Computed values

DFT-r2SCAN gives MgTi2W in P4/mmm a states at the Fermi level of 0.88 per eV per atom.
DFT-r2SCAN gives Ti6Al2C in Fm-3m a states at the Fermi level of 1.16 per eV per atom.
DFT-r2SCAN predicts that Pt2Cu3Zn3 in Pmmm has a states at the Fermi level of 0.30 per eV per atom.
DFT-r2SCAN predicts that Hf2ZrSb in Cmcm has a states at the Fermi level of 0.51 per eV per atom.
DFT-r2SCAN gives SrCu4Si2 in I4/mcm a states at the Fermi level of 0.29 per eV per atom.
r2SCAN+rVV10 predicts that CaLa2Se3 in Immm has a states at the Fermi level of 0.44 per eV per atom.
DFT-r2SCAN predicts that Ca4Cu3Ge in Pmm2 has a states at the Fermi level of 0.51 per eV per atom.
DFT-r2SCAN gives LaPt4Ga2Al in R-3m a states at the Fermi level of 0.25 per eV per atom.
DFT-r2SCAN predicts that Mg2ZrIr in F-43m has a states at the Fermi level of 1.30 per eV per atom.
DFT-r2SCAN gives ZrTi5Zn4 in P4/mmm a states at the Fermi level of 0.53 per eV per atom.
DFT-r2SCAN gives Rh2Pt in Pnma a states at the Fermi level of 1.51 per eV per atom.
DFT-r2SCAN predicts that MnRuAs2 in Pmn21 has a states at the Fermi level of 0.46 per eV per atom.
DFT-r2SCAN predicts that Y5Sc4 in I4/mmm has a states at the Fermi level of 1.18 per eV per atom.
r2SCAN+rVV10 gives RbBi2 in Fd-3m a states at the Fermi level of 0.40 per eV per atom.
r2SCAN+U predicts that Ac2MnCrO6 in Cmmm has a states at the Fermi level of 0.042 per eV per atom.
DFT-r2SCAN gives Ni2RhZn3 in Cmmm a states at the Fermi level of 0.26 per eV per atom.
DFT-r2SCAN predicts that LaCuAsP in I4/mmm has a states at the Fermi level of 0.19 per eV per atom.
DFT-r2SCAN gives Ba7Rh2Ag2 in P-1 a states at the Fermi level of 0.55 per eV per atom.
DFT-r2SCAN predicts that LiPd4HgP in P4/mmm has a states at the Fermi level of 0.23 per eV per atom.
DFT-r2SCAN predicts that Hf3SnCN in P-3m1 has a states at the Fermi level of 0.19 per eV per atom.
DFT-r2SCAN predicts that V5TcSi2 in P-4m2 has a states at the Fermi level of 0.45 per eV per atom.
DFT-r2SCAN predicts that YCu2Sn in P63/mmc has a states at the Fermi level of 0.47 per eV per atom.
DFT-r2SCAN gives La2RuCu3Ge4 in P-4m2 a states at the Fermi level of 0.44 per eV per atom.
DFT-r2SCAN gives SrCoIrB2 in I-4m2 a states at the Fermi level of 0.17 per eV per atom.